Computed values

CuBeGaSe3 in Cc, No. 9 / HSE06 hybrid DFT / net spin moment: 0.00 μB per atom